Crystal & Symmetry & Method & Result \\
\hline
AgSnSb & Ima2 & DFT (PBEsol) & cell volume V (12 atoms) 279.1 Å³ \\
LiTaTe$_{2}$ & P6$_{3}$/mmc & DFT (PBEsol) & cell volume V 175.8 Å³; number of atoms in the cell 8 \\
Cs$_{5}$BaMg$_{6}$Mn$_{6}$Bi$_{12}$ & Pmmm & r2SCAN meta-GGA & cell volume V 1028 Å³; number of formula units Z 1 \\
Li$_{2}$TaO$_{3}$ & Pmc2$_{1}$ & r2SCAN meta-GGA & cell volume V (48 atoms) 448.8 Å³; volume per atom 9.350 Å³ \\
Sr29Pb2La2Cr31O128 & I-4 & DFT (PBEsol) & cell volume V 5253 Å³; number of formula units Z 2; volume per atom 13.68 Å³ \\
PbBiMn$_{2}$AlO$_{8}$ & C2/m & r²SCAN+U+rVV10 & cell volume V (52 atoms) 648.4 Å³; volume per atom 12.47 Å³ \\
PtNi$_{2}$Si$_{6}$ & I4/mmm & DFT (PBEsol) & cell volume V (18 atoms) 252.4 Å³ \\
BiVSe$_{4}$ & C2/m & r²SCAN+D3(BJ) & cell volume V (12 atoms) 288.6 Å³; volume per atom 24.05 Å³ \\
B2Se2S & Cmcm & vdW-DF3-opt2 & cell volume V (Z = 4) 395.6 Å³ \\
Gd$_{7}$LuNb$_{8}$O$_{32}$ & C2 & r2SCAN meta-GGA & cell volume V (96 atoms) 1209 Å³; volume per atom 12.59 Å³ \\
Si2H2Cl4 & P21/c & DFT-LDA & cell volume V (16 atoms) 323.7 Å³; volume per atom 20.23 Å³ \\
MoReSe$_{4}$ & C2/m & PBE+D3(BJ) & cell volume V 467.3 Å³; number of atoms in the cell 24 \\
CdPbS$_{2}$ & P4/mmm & DFT (PBE) & cell volume V 96.23 Å³; number of atoms in the cell 4 \\
LuAuSn & P6$_{3}$mc & r2SCAN meta-GGA & cell volume V 282.2 Å³; number of formula units Z 4 \\
YCuS$_{2}$ & Pnma & r²SCAN+rVV10 & cell volume V (Z = 4) 327.4 Å³ \\
NbPtCu4 & F-43m & PET-OMat-S (machine-learned potential) & cell volume V (Z = 4) 315.9 Å³; volume per atom 13.16 Å³ \\
SiGe & R3 & PET-OMat-S (machine-learned potential) & cell volume V (hexagonal axes) 790.0 Å³; number of formula units Z 18 \\
B2 ZrOs & - & rSCAN & cell volume V 34.92 Å³; number of formula units Z 1 \\
Sn2Se3 & C2/c & r2SCAN meta-GGA & cell volume V 575.2 Å³; number of atoms in the cell 20; volume per atom 28.76 Å³ \\
SrWON$_{2}$ & P3$_{1}$ & rev-vdW-DF2 & cell volume V (15 atoms) 193.0 Å³ \\
Zn$_{4}$Se$_{3}$O & P$\bar{4}$3m & PET-MAD-S 1.6 (machine-learned potential) & cell volume V (8 atoms) 156.0 Å³ \\
Sc$_{3}$TaN$_{4}$ & P6$_{3}$/mmc & r2SCAN meta-GGA & cell volume V (Z = 2) 175.8 Å³; volume per atom 10.99 Å³ \\
LiV$_{2}$O$_{5}$ & C2 & r²SCAN+U & cell volume V (32 atoms) 388.5 Å³ \\
RuMo & P$\bar{6}$m2 & optB88-vdW & cell volume V 29.84 Å³; number of formula units Z 1; volume per atom 14.92 Å³ \\